Calculated properties

crystal, space group, method, remark, result
AuSCl, "P-1, no. 2", r²SCAN+rVV10, -, volume of the unit cell (6 atoms) 141.2 Å³
Mg3Ga, I4/mmm, r2SCAN meta-GGA, -, volume of the unit cell 162.2 Å³; number of formula units Z 2; volume per atom 20.27 Å³
Ta5Nb3Si6, Amm2, SevenNet-l3i5 (machine-learned potential), -, volume of the unit cell 449.0 Å³; number of formula units Z 2
tetragonal WO3, P4/ncc, DFT (PBEsol), doubtful: the cell's symmetry or starting geometry may have kept it from a lower structure, volume of the unit cell 223.0 Å³; number of atoms in the cell 16; volume per atom 13.93 Å³